Calculated properties

Within r2SCAN meta-GGA, interstitial O (O$_\text{i}$) in A15 Nb$_{3}$Te is found to have an interstitial oxygen binding energy of 2.40 eV, a relaxation volume of one O interstitial of 13.9 Å3 and a ΔM$_{tot}$ of the cell on adding one O atom of 0.00 Bohr magnetons.